First-principles data

K2Ce2US6 (C2/m) | r2SCAN+rVV10 | sizes of spin moments (with spin-orbit coupling, Ce) 0.97 μB | sizes of spin moments (with spin-orbit coupling, U) 1.78 μB
NiIr2F8 (C2/m) | r2SCAN+U | sizes of spin moments (with spin-orbit coupling, Ni) 1.76 μB | sizes of spin moments (with spin-orbit coupling, Ir) 0.48 μB